{"compound": "InGaY4Sb6", "space_group": "Cm", "method": "HISS", "volume of the conventional unit cell [Å³]": 835.3, "number of atoms in the cell": 24, "volume per atom [Å³]": 34.80}
{"compound": "W2SSe3", "space_group": "P-3m1", "method": "PBE+D3(BJ)", "volume of the conventional unit cell [Å³]": 230.6, "number of atoms in the cell": 12, "volume per atom [Å³]": 19.21}